{"compound": "tetragonal CsPb2Br5", "method": "BLYP", "c33 [GPa]": 10.0, "c44 [GPa]": 3.2, "c66 [GPa]": 9.0}
{"compound": "NbVSi4", "space_group": "#3", "method": "r2SCAN", "ρλ along the worst axis [×10⁻¹⁶ Ω m²]": 23.1}
{"compound": "Co4B6O13", "space_group": "#217", "method": "r2SCAN+U", "electron effective mass m* [m_0]": 6.80}
{"compound": "CH6N4O4", "space_group": "#14", "system": "at 4 GPa", "method": "DD-r2SCANH", "remark": "doubtful: the step to a band edge, which was taken from another method's bands, may not hold here", "calculated minimum vertical band gap [eV]": 4.923}
{"compound": "Sc3Au2Cu", "space_group": "#123", "system": "(1 0 1)-oriented surface, 12.6 Å film", "method": "PET-OMat-S (machine-learned potential)", "surface energy [J/m2]": 1.3}
{"compound": "1T-hafnium(IV) sulfide", "space_group": "#164", "system": "at 1 GPa", "method": "rev-vdW-DF2", "lowest zone-centre optic mode frequency (negative when imaginary) [cm^-1]": 151.9, "average κ_L at 300 K [W/mK]": 13.24, "phonon thermal conductivity κ_ph in the plane normal to c at 300 K [W/mK]": 17.62, "κ_L,c(300 K) [W/mK]": 4.480, "direction-averaged lattice contribution to the thermal conductivity at 300 K with every element isotopically pure [W/mK]": 13.35}
{"compound": "Ti2Tc2NiPdAl2", "space_group": "P-4m2", "system": "2 + 2 superlattice", "method": "PBEsol", "enthalpy of formation [eV/atom]": -0.6}
{"compound": "Fe(C4H8O2)Cl2·2H2O", "space_group": "#14", "system": "(0 0 1)-oriented surface", "method": "r2SCAN+rVV10", "surface energy [J/m2]": 0.3}
{"compound": "K2RaU2O7", "space_group": "#139", "method": "r2SCAN+U", "cell volume per atom [Å³/atom]": 18}
{"compound": "β-copper divanadate", "space_group": "#15", "system": "copper 2p core state, reference: copper, in space group 225", "method": "r2SCAN", "remark": "Divalent Cu's line probably comes out about 2 eV too low, so even the shift's sign may be wrong", "core-level binding energy shift due to initial-state effects [eV]": -0.76}
{"compound": "Sc2Si4O11", "space_group": "#2", "system": "on the lattice of Al2Si4O11", "method": "r2SCAN+D3(BJ)", "remark": "without LO-TO splitting", "highest Γ-point phonon frequency [cm^-1]": 1125}
{"compound": "Ta2Mo", "space_group": "#63", "method": "r2SCAN", "cell volume per atom [Å³/atom]": 17}